Simulation summary

crystal & symmetry & theory & result \\
\hline
La2AgSi3 & Imm2 & r2SCAN & La 5d partial density of states at the Fermi level per eV per La atom 0.79; La 4f partial density of states at the Fermi level per eV per La atom 0.080; Ag 4d partial density of states at the Fermi level per eV per Ag atom 0.049; Si 3p partial density of states at the Fermi level per eV per Si atom 0.21 \\
ZrZn3 & P63/mmc & r2SCAN & Zr 4d partial density of states at the Fermi level per eV per Zr atom 1.09; Zn 3d partial density of states at the Fermi level per eV per Zn atom 0.015 \\
Ag2HgGeSe4 & I-42m & r2SCAN+rVV10 & Ag 4d partial density of states at the Fermi level per eV per Ag atom 0.003; Hg 5d partial density of states at the Fermi level per eV per Hg atom 0.00; Ge 4s partial density of states at the Fermi level per eV per Ge atom 0.00; Ge 4p partial density of states at the Fermi level per eV per Ge atom 0.00; Se 4p partial density of states at the Fermi level per eV per Se atom 0.005 \\
TlCoPaS$_3$ & No. 63 & r2SCAN & Tl 6s partial density of states at the Fermi level per eV per Tl atom 0.002; Tl 6p partial density of states at the Fermi level per eV per Tl atom 0.039; Co 3d partial density of states at the Fermi level per eV per Co atom 0.62; Pa 6d partial density of states at the Fermi level per eV per Pa atom 0.17; Pa 5f partial density of states at the Fermi level per eV per Pa atom 0.40; S 3p partial density of states at the Fermi level per eV per S atom 0.051 \\